Calculated properties

Calculations on rhombohedral CdHg3Zn3S7 (space group R3m) with PBEsol yield a cell volume (hexagonal axes) of 949.0 Å³, a number of atoms in the cell of 42 and a volume per atom of 22.60 Å³.
Calculations on Ti3N3F2 (space group I4/mmm) with r2SCAN yield a unit-cell volume of 169.8 Å³, a number of formula units Z of 2 and a volume per atom of 10.61 Å³.
With r²SCAN+rVV10, we obtain for RbLuPo2 (space group R-3m) a volume of the unit cell (hexagonal axes, 12 atoms) of 455.9 Å³ and a volume per atom of 37.99 Å³.
Calculations on orthorhombic ThOs2B2 (space group Fddd) with r2SCAN yield a cell volume (Z = 8) of 606.4 Å³ and a volume per atom of 15.16 Å³.
With HSE06, we obtain for orthorhombic Zn3HgS3Se (space group Amm2) a unit cell volume of 354.4 Å³, a number of atoms in the cell of 16 and a volume per atom of 22.15 Å³.
With r2SCAN, we obtain for tetragonal CsMn2SbS (space group I4mm) a unit cell volume of 280.0 Å³, a number of formula units Z of 2 and a volume per atom of 28.00 Å³.
With HSE06, we obtain for Sr2Se3 (space group I41md) a cell volume (Z = 4) of 568.4 Å³ and a volume per atom of 28.42 Å³.
With r2SCAN, we obtain for triclinic sodium bismuth tungstate (space group P-1) a cell volume V (Z = 2) of 321.8 Å³.